Computed values

Task: estimate the DFT (r2SCAN) result for Ca4Au5Ge3 [Cm].
Answer: N(E<sub>F</sub>) 0.35 per eV per atom

Q: What does DFT (r2SCAN) give for orthorhombic MnTi<sub>2</sub>Si<sub>2</sub> [#71]?
A: The N(E<sub>F</sub>) is 0.29 per eV per atom.